Calculated properties

According to hybrid DFT (HSE06), LiGaCl4 (lithium tetrachlorogallate) in P2_1/c, #14 has an optical dielectric constant of 2.62, a real part of the refractive index of 1.62, a double refraction of 0.052, a sub-gap reflectivity R of 0.056 and a clamped-ion polarisability of 12.4 Å³ per formula unit. According to DFT (LDA), Bi4O3(BO3)2 in P21/c has an optical dielectric constant of 5.59. According to DFT (r2SCAN), Y3O4Cl in Cmcm has an optical dielectric constant of 3.57, an ionic contribution to the dielectric constant of 13.5, a real part of the refractive index of 1.89, a double refraction of 0.031, a sub-gap reflectivity R of 0.095 and a clamped-ion polarisability of 14.9 Å³ per formula unit. According to hybrid DFT (HSE06), SrAs2O4 in C2/m, #12 has an optical dielectric constant of 3.38, a real part of the refractive index of 1.84, a double refraction of 0.346, a sub-gap reflectivity R of 0.087 and a clamped-ion polarisability of 12.6 Å³ per formula unit.